crystal & space group & functional & remark & ΔHf [eV atom⁻¹] & experiment \\
\hline
TiNbMnRu & P4mm & r2SCAN meta-GGA & - & -0.4 & - \\
Ta2RhCu5 & Amm2 & HSE06 hybrid DFT & doubtful: it includes the strain energy of another functional's geometry & 0.1 & - \\
BiKF4 & P4/mmm, No. 123 & SevenNet-l3i5 (machine-learned potential) & - & -2.7 & - \\
manganese(III) oxide & Pbca, No. 61 & MS2 & - & -1.9 & formation enthalpy = -958 kJ/mol (orthorhombic) \\
AlCr4Mo & F-43m, No. 216 & RPA@r2SCAN & - & 0.0 & - \\
Ni4YP2 & P4_2/mnm, No. 136 & r2SCAN meta-GGA & - & -0.9 & - \\
PdZrSc2O & P4/mmm, No. 123 & r2SCAN meta-GGA & - & -1.5 & - \\
Ga2VNb & P4/mmm, No. 123 & r2SCAN meta-GGA & - & -0.3 & - \\
PdBeSe2 & P4_2/mmc, No. 131 & r2SCAN meta-GGA & - & -0.6 & - \\
Hg & Im-3m & r2SCAN meta-GGA & - & 0.0 & - \\
TaLa2KS4O2 & P-1, No. 2 & BLYP & - & -2.3 & - \\
HfTlRbSe3 & P2_1/m, No. 11 & r2SCAN+rVV10 & - & -1.3 & - \\
Ag4S3 & I41/amd & MACE-MPA-0 (machine-learned potential) & - & 0.0 & - \\
Nb4Bi5NaO18 & Cm, No. 8 & r2SCAN meta-GGA & - & -2.2 & - \\
Y6SbAs3Se2 & C2, No. 5 & DFT (PBEsol) & - & -1.7 & - \\
Al2In2AsBi3 & Pmm2 & PBEsol+D3(BJ) & doubtful: it includes the strain energy of another functional's geometry & 0.1 & - \\
TaMo & P4/nmm & r2SCAN meta-GGA & - & -0.1 & - \\
WNpO6 & Pc, No. 7 & r2SCAN+U & - & -2.6 & - \\
chalcopyrite copper aluminum disulfide & I-42d, No. 122 & r2SCAN+D3 & - & -1.0 & - \\
Sn2Pd4Mg & R-3m, No. 166 & r2SCAN meta-GGA & - & -0.5 & - \\
ZnCuBaF7 & P2_1/c, No. 14 & r2SCAN meta-GGA & - & -2.8 & - \\
Hg3ZnSTe3 & R3m, No. 160 & HSE06 hybrid DFT & doubtful: it includes the strain energy of another functional's geometry & -0.3 & - \\
TiSnCl6 & Fm-3m, No. 225 & HSE06 hybrid DFT & doubtful: it includes the strain energy of another functional's geometry & -1.3 & - \\
Ag2SbS3 & Imm2 & r2SCAN meta-GGA & - & -0.2 & - \\